* cubic ordered Mn2CoSi0.25Ge0.75 in P-43m: DFT-PBEsol (remark: doubtful: the cells may be in different spin or electronic states, so their differences needn't come from the stated change) energy relative to the composition-weighted average of Mn2CoGe and Mn2CoSi in their F-43m forms 0.433 meV/atom